When CrCoRh₂ in Pmmm, #47 is calculated with r²SCAN, the shortest Co–Rh bond length is 2.61 Å and the shortest Cr–Rh bond length is 2.62 Å.
We ran r²SCAN on Zr4RuIr3 in I4/mmm and found that its shortest Zr–Ir bond length is 2.74 Å and its shortest Zr–Ru bond length is 2.85 Å.
We ran r²SCAN on Fe₂NiPt in I4̄m2, #119 and found that its shortest Fe–Ni bond length is 2.60 Å and its shortest Fe–Pt bond length is 2.60 Å.
We ran r²SCAN on MgHf3Ru4 in P4/mmm and found that its shortest Hf–Ru bond length is 2.71 Å and its shortest Mg–Ru bond length is 2.78 Å.
We ran r²SCAN on CaB₁₂C₂ in Imma, #74 and found that its shortest B–C bond length is 1.64 Å, its nearest-neighbour B–B distance is 1.67 Å and its shortest Ca–C bond length is 2.39 Å.
We ran r²SCAN on ScGaAl₂O₆ in C2/c, #15 and found that its shortest Al–O bond length is 1.75 Å, its shortest Ga–O bond length is 1.92 Å and its shortest Sc–O bond length is 2.03 Å.
We ran r²SCAN on CaNi₂Al₈ in Pbam, #55 and found that its shortest Ni–Al bond length is 2.33 Å and its shortest Ca–Al bond length is 3.12 Å.
When Cu₂AuZn₂ in P4/mbm, #127 is calculated with r²SCAN, the shortest Cu–Zn bond length is 2.45 Å and the shortest Cu–Au bond length is 2.75 Å.
We ran r²SCAN on TiRhP in Pnma, #62 and found that its shortest Rh–P bond length is 2.33 Å and its shortest Ti–P bond length is 2.57 Å.
When ErPS4 in I41/acd is calculated with r²SCAN, the shortest P–S bond length is 2.03 Å and the shortest Er–S bond length is 2.79 Å.
We ran r²SCAN on TiMnCu₄In₂ in P4/mmm, #123 and found that its shortest Cu–In bond length is 2.68 Å, its shortest Mn–Cu bond length is 2.68 Å and its shortest Ti–Cu bond length is 2.68 Å.
We ran r2SCAN+rVV10 on Cs2CoMnS4 in Fddd and found that its shortest Co–S bond length is 2.20 Å, its shortest Mn–S bond length is 2.23 Å and its shortest Cs–S bond length is 3.51 Å.